Calculated properties

SbSe in Imm2 (-3% biaxial strain in the (010) plane) was studied in r2SCAN+D3(BJ), where its longest center-to-vertex distance in the Sb coordination polyhedron equals 2.988 Å and its out-of-plane strain ε⊥ for the (010) orientation equals 0.659 %.